{"formula": "Ti₂OF₅", "sg": "Imm2, #44", "xc": "r²SCAN+U", "unit cell volume (Z = 2) [Å³]": 225.1, "volume per atom [Å³]": 14.07}